Compound, Symmetry, Method, Result
trigonal SrZn₂Ge₂, P3̄m1, r²SCAN, cell volume V 113.5 Å³; number of formula units Z 1
SrOsO5, P21/c, r²SCAN+rVV10, unit-cell volume 404.3 Å³; number of atoms in the cell 28
trigonal AlB₂NSb₂, P3m1, LDA, unit cell volume 92.22 Å³; number of atoms in the cell 6
trigonal InGeSbS, P3m1, r²SCAN+rVV10, conventional cell volume 112.8 Å³; number of formula units Z 1
orthorhombic LaPdZn, Pnma, r²SCAN, unit cell volume (Z = 4) 258.2 Å³
Mg2Pb5S4Se3, R3m, r²SCAN, unit cell volume (hexagonal axes) 1061 Å³; number of formula units Z 3
monoclinic In₂Al₃GaN₆, Pm, GGA-PBEsol, conventional cell volume (12 atoms) 145.2 Å³
tetragonal CaRhAsF, P4/nmm, r²SCAN, cell volume V (Z = 2) 132.5 Å³